Simulation summary

Formula; Space group; Method; Remark; Result
hexagonal YH₃O₃; -; MACE-MPA-0 (machine-learned potential); -; "cell volume V 123.6 Å³; number of formula units Z 2"
Ta₂CP; P6₃/mmc; r²SCAN; -; cell volume V (8 atoms) 107.8 Å³
ZnMnF4; Cc; r2SCAN+U; -; "cell volume V 278.4 Å³; number of formula units Z 4"
LaBiFe₂O₆; R3; HSE06; -; cell volume V (hexagonal axes, Z = 3) 367.5 Å³
Sc₂AgSn; P4/mmm; r²SCAN; -; "cell volume V 85.00 Å³; number of atoms in the cell 4"
orthorhombic calcium zirconate; Pnma; r2SCAN+rVV10; -; cell volume V (Z = 4) 255.9 Å³
6H-CaAlSi; -; PBEsol; -; "cell volume V 388.6 Å³; number of formula units Z 6; volume per atom 21.59 Å³"
Sr₃Bi₄; Cmcm; r2SCAN+rVV10; -; "cell volume V 993.2 Å³; number of atoms in the cell 28; volume per atom 35.47 Å³"
Ca₄TeS₃; R3m; r2SCAN+rVV10; -; "cell volume V (hexagonal axes) 802.8 Å³; number of formula units Z 3"
Lu₁₀PN; P2/m; HSE06; -; "cell volume V 321.2 Å³; number of atoms in the cell 12"
Co3TiSe4; P-4; r²SCAN; -; "cell volume V 173.8 Å³; number of formula units Z 1"
ZrI3; P63/mcm; r2SCAN+D3; -; cell volume V (Z = 2) 306.3 Å³
La₃RhC₄; P1̄; MACE-MPA-0 (machine-learned potential); -; "cell volume V (8 atoms) 142.9 Å³; volume per atom 17.87 Å³"
TiCo₂Pt; P4/mmm; r2SCAN+rVV10; doubtful; "cell volume V (4 atoms) 51.11 Å³; volume per atom 12.78 Å³"
BaMg₂Ga₂N₄; Cm; r²SCAN; -; cell volume V (18 atoms) 240.5 Å³
IrCu; Fddd; mBEEF; -; "cell volume V 201.6 Å³; number of formula units Z 8"
Li₄CaN₂; R3̄m; MS1; -; cell volume V (hexagonal axes, 21 atoms) 253.5 Å³
HfTiN₂; C2/m; PET-MAD-S 1.6 (machine-learned potential); -; "cell volume V 170.9 Å³; number of atoms in the cell 16"
Mg₂Al₂S₂Se₃; P3̄m1; HSE06+D3; -; "cell volume V 197.8 Å³; number of formula units Z 1; volume per atom 21.98 Å³"
zirconium titanate; R3̄m; PBEsol; -; cell volume V (hexagonal axes, 18 atoms) 179.8 Å³
MgNb₂Ni₃; P4/mmm; PET-OMat-S (machine-learned potential); -; "cell volume V (6 atoms) 85.30 Å³; volume per atom 14.22 Å³"
SnReS₄; P2/m; r2SCAN+rVV10; -; "cell volume V 121.5 Å³; number of atoms in the cell 6; volume per atom 20.26 Å³"
MgSnP₂; I4̄2d; r²SCAN; -; "cell volume V 400.3 Å³; number of formula units Z 4; volume per atom 25.02 Å³"
lanthanum yttrium oxide; P3m1; SevenNet-l3i5 (machine-learned potential); -; cell volume V (5 atoms) 76.53 Å³
RhSn; P6₃/mmc; PBE; -; cell volume V (Z = 2) 80.98 Å³
Sb2TeSe2; R-3m; r2SCAN+D4; -; cell volume V (hexagonal axes, Z = 3) 437.4 Å³
Y₂ThPd; Pnma; r²SCAN; -; "cell volume V (16 atoms) 457.0 Å³; volume per atom 28.56 Å³"
Rb₂HgRuF₆; Fm3̄m; SevenNet-l3i5 (machine-learned potential); -; "cell volume V 896.5 Å³; number of atoms in the cell 40"
ZnAlBiTe; Cm; HSE06; -; "cell volume V 244.6 Å³; number of atoms in the cell 8"
LiZnSbO₄; Imma; r²SCAN; -; cell volume V (28 atoms) 306.9 Å³
wurtzite-stannite copper zinc silicon selenide; -; LDA; -; cell volume V (Z = 2) 325.9 Å³
Fr₃Lu(PO₄)₂; P3̄m1; r²SCAN; -; "cell volume V 252.4 Å³; number of atoms in the cell 14"